Computed values

When Pt<sub>2</sub>Se<sub>3</sub> (space group R-3m) is calculated with r2SCAN+rVV10, the unit cell volume (hexagonal axes, 15 atoms) is 292.7 Å³. We ran SevenNet-l3i5 (machine-learned potential) on Bi<sub>2</sub>Sc<sub>3</sub>Se (space group C2/m) and found that its unit cell volume (Z = 2) is 296.3 Å³. When Sn<sub>8</sub>CdTlZn<sub>6</sub>Ba<sub>4</sub> (space group I-42m) is calculated with r2SCAN, the unit cell volume is 1076 Å³ and the number of formula units Z is 2. We ran MN15 on BaKSb (space group P6<sub>3</sub>/mmc) and found that its unit cell volume (6 atoms) is 238.1 Å³.